Computed values

Calculations on Cs4BaBr6 (R-3c) with r²SCAN+rVV10 yield a total spin moment of 0.00 μB per formula unit.